Simulation summary

ZrTi2Pd3Zn6 (Imm2); DFT (r2SCAN); formation energy -0.44 eV/atom
Sb$_2$O$_5$ (antimonic oxide) (No. 15); DFT (r2SCAN); bulk over shear modulus 1.70; longitudinal sound speed 6.37 km/s; transverse sound speed 3.66 km/s; mean sound speed 4.06 km/s; Debye temperature 536 K; minimum lattice thermal conductivity 1.5 W/(m K)
Fe14GaGe (Cmmm); r²SCAN+SOC; spin magnetisation 2.21 T
Ti4CuAl5 (P-6m2); EAM (force field); volume 16.9 Å³/atom
BaVAs$_2$O$_8$ (No. 14); r²SCAN+U; electrons per atom (filled shells, Ba 5p) 5.9; band centre from the valence band top (filled shells, Ba 5p) -11.40 eV; electrons per atom (filled shells, V 3d) 3.0; band centre from the valence band top (filled shells, V 3d) -3.21 eV; electrons per atom (filled shells, As 4s) 0.5; band centre from the valence band top (filled shells, As 4s) -9.82 eV
Mn$_4$ZnC$_2$As (No. 187); DFT (r2SCAN); resistivity times mean free path along worst axis 188 ×10⁻¹⁶ Ω m²
alpha-disodium molybdate; AFQMC on cohesion (with the RPA's size correction); cohesive energy by AFQMC 4.966 eV per atom; share of the cohesive energy that comes from correlation 51 %
AlGaN (50% Al)/InAlN (6.25% In) heterojunction grown on AlN(10$\bar{1}$0); HSE06+SOC; electron barrier from the first layer into the second 0.285 eV; calculated first layer's gap 4.470 eV; calculated second layer's gap 5.039 eV
YCoC2 (Amm2); DFT (r2SCAN); superconducting temperature at other mu star (0.10) 0.00 K; superconducting temperature at other mu star (0.16) 0.00 K
potassium niobium sulfide (KNbS$_3$) (No. 221); DFT (LDA); volume 21.7 Å³/atom
NiTeO$_4$ (No. 74), temp. 600 K; r²SCAN+U; cubic forces at classical thermal displacements percent of harmonic 19; four phonon percent of heat carrying phonons scattering 7; tunnelling percent of conductivity 6
Ba3Ca2Si2N6 (C2/c); DFT (r2SCAN); formation energy -1.23 eV/atom
holmium ruthenium germanide (Ho$_2$Ru$_3$Ge$_5$) (No. 72); DFT (r2SCAN); elastic constant (C11) 270 GPa; elastic constant (C12) 101 GPa; elastic constant (C13) 84.4 GPa; elastic constant (C22) 274 GPa; elastic constant (C23) 103 GPa; elastic constant (C33) 242 GPa
NaCaSiO3(OH) (P21); DFT (r2SCAN); electron effective mass 0.48 m_e
Ba-Ga-Bi compound BaGaBi$_3$ (No. 31); r²SCAN+rVV10; permittivity at 633 nm (ε1) -0.12; permittivity at 633 nm (ε2) 15
Fm-3m Al(100) on Pm-3m ZrRh3(100), fit 2; r²SCAN+rVV10; work of separation 6.19 J/m²; shortest distance across 2.50 Å; contact potential -0.557 eV